DFT results

Al3Rh (Pm-3m, cubic) / PBEsol / unit cell volume: 56.76 Å³ / number of atoms in the cell: 4
Hf2Cr3CN4 (R-3m) / SevenNet-l3i5 (machine-learned potential) / cell volume (hexagonal axes): 305.3 Å³ / number of formula units Z: 3
Ag8Mg3Ba3 (Immm, orthorhombic) / r2SCAN / unit cell volume (28 atoms): 710.1 Å³
Hg3VO2F6 (C2/m) / r2SCAN+U+rVV10 / unit cell volume (Z = 2): 337.0 Å³
GaSc3N4 (Pmmn, orthorhombic) / PBEsol / unit cell volume: 171.5 Å³ / number of formula units Z: 2
Th2O2SeS (P4/nmm, tetragonal) / r2SCAN / cell volume: 222.5 Å³ / number of atoms in the cell: 12
Sc4GaN5 (I4/mmm) / SevenNet-l3i5 (machine-learned potential) / cell volume V: 225.1 Å³ / number of formula units Z: 2 / volume per atom: 11.26 Å³
In4PAs2Sb (P-4m2, tetragonal) / HSE06 / volume of the unit cell: 234.3 Å³ / number of atoms in the cell: 8 / volume per atom: 29.29 Å³
GdBGeO5 (P3_1, trigonal) / PBE+U / volume of the conventional unit cell (Z = 3): 280.6 Å³ / volume per atom: 11.69 Å³
BiNiSe (Pmn2_1, orthorhombic) / r2SCAN+rVV10 / unit-cell volume: 122.6 Å³ / number of atoms in the cell: 6
VMoC2 (R-3m, rhombohedral) / PBEsol / volume of the conventional unit cell (hexagonal axes, 12 atoms): 113.6 Å³
PdNaRbC2 (P3m1, trigonal) / LDA / unit cell volume (5 atoms): 107.7 Å³
FeCo2Ge (P4/mmm, tetragonal) / r2SCAN / unit cell volume (Z = 1): 46.64 Å³
LiLaZn2H8 (P-3) / r2SCAN / unit cell volume: 131.4 Å³ / number of formula units Z: 1
LaCrGe3 (P63/mmc) / PBE / volume of the unit cell (Z = 2): 192.2 Å³
Cu5Pd4 (I4/mmm, tetragonal) / SOGGA / cell volume (18 atoms): 229.8 Å³
Zn3PbTeSe3 (Pm, monoclinic) / PBEsol / unit cell volume: 209.8 Å³ / number of formula units Z: 1 / volume per atom: 26.23 Å³
C16H4F6P2S2 (P-1, triclinic) / rVV10 / unit-cell volume: 369.3 Å³ / number of atoms in the cell: 30
stannite-type InMn2CuSe4 (I-42m, tetragonal) / PBEsol / volume of the conventional unit cell: 375.3 Å³ / number of atoms in the cell: 16 / volume per atom: 23.46 Å³
shandite Sn2Co3S2 / SevenNet-l3i5 (machine-learned potential) / cell volume (hexagonal axes, Z = 3): 331.5 Å³
Sn2ZrTeSSe4 (Cm, monoclinic) / rev-vdW-DF2 / volume of the conventional unit cell (Z = 2): 483.2 Å³
SrGe2Te3 (P-3m1, trigonal) / r2SCAN / unit cell volume (6 atoms): 182.5 Å³
HgCs2Te2 (I4/mmm, tetragonal) / r2SCAN / cell volume V (Z = 2): 574.7 Å³
Ag2CdSnSe4 (I-4) / r2SCAN+rVV10 / cell volume V (Z = 2): 441.3 Å³ / volume per atom: 27.58 Å³
Ta2O5 (C2, monoclinic) / r2SCAN / unit-cell volume (14 atoms): 157.1 Å³
Ge2Sn (P3m1, trigonal) / GFN1-xTB (tight binding) / unit cell volume: 323.0 Å³ / number of atoms in the cell: 12 / volume per atom: 26.92 Å³
chalcopyrite GaInP2 (I-42d, tetragonal) / GFN1-xTB (tight binding) / volume of the conventional unit cell (16 atoms): 384.9 Å³
AuScBa (P4/nmm, tetragonal) / r2SCAN / cell volume (Z = 2): 181.3 Å³
Co2Ce2Ge2C (C2/m, monoclinic) / r2SCAN / volume of the unit cell: 242.2 Å³ / number of atoms in the cell: 14
Sn3As2Te6 (R-3m, rhombohedral) / r2SCAN+rVV10 / unit cell volume (hexagonal axes): 984.1 Å³ / number of formula units Z: 3
AgGe (P6/mmm, hexagonal) / r2SCAN / unit-cell volume: 122.8 Å³ / number of atoms in the cell: 6 / volume per atom: 20.47 Å³
NiCr2O7 (Pa-3) / r2SCAN+U / unit-cell volume: 616.4 Å³ / number of atoms in the cell: 40